Calculated properties

Compound	Space group	System	Method	Average volume per atom [Å^3/atom]
LaGa2Al2	Fmmm	-	DFT-r2SCAN	20.3
triclinic Ti2CuSbO6	P-1	-	r²SCAN+rVV10	11.7
cubic AlSc2Mg	Fm-3m	-	DFT-PBEsol	20.2
La3In4Ge2	C2/m	-1.5% biaxial strain in the (001) plane	PET-OMAD-S (machine-learned potential)	26.4